First-principles data

HSE06 predicts that HfZr3Ga4 (space group Cm) has a unit cell volume of 305.6 Å³ and a number of atoms in the cell of 16. LDA gives BaCdO2 (space group R-3m) a cell volume (hexagonal axes, Z = 3) of 189.6 Å³ and a volume per atom of 15.80 Å³. r2SCAN+rVV10 gives Rb2Ag2SiS4 (space group Fddd) a cell volume of 1833 Å³, a number of formula units Z of 8 and a volume per atom of 25.46 Å³. PET-OMat-S (machine-learned potential) predicts that CrNbVN3 (space group P-62m) has a unit cell volume of 120.9 Å³, a number of formula units Z of 2 and a volume per atom of 10.07 Å³. LDA gives Pb3S2Se (space group C2/c) a unit-cell volume of 632.5 Å³, a number of formula units Z of 4 and a volume per atom of 26.36 Å³. r2SCAN predicts that LaPt3B (space group P4mm) has a cell volume of 83.85 Å³ and a number of atoms in the cell of 5. MACE-MPA-0 (machine-learned potential) predicts that Sr2HfZrO6 (space group P4/mmm) has a cell volume V (10 atoms) of 144.9 Å³. HSE12s gives Mg2SnGeSe6 (space group R3) a conventional cell volume (hexagonal axes, 30 atoms) of 697.1 Å³. r2SCAN predicts that CuCr2O7 (cupric dichromate) (space group C2/c) has a cell volume of 617.2 Å³, a number of atoms in the cell of 40 and a volume per atom of 15.43 Å³. r2SCAN gives Y15WPt16P16 (space group Fmm2) a unit cell volume (Z = 4) of 3594 Å³. PBE predicts that CoSi (cobalt monosilicide) (space group F-43m) has a unit cell volume (8 atoms) of 131.6 Å³ and a volume per atom of 16.45 Å³. rev-vdW-DF2 gives CoAl (cobalt monoaluminide) (space group R-3m) a unit cell volume (hexagonal axes, 6 atoms) of 72.89 Å³ and a volume per atom of 12.15 Å³.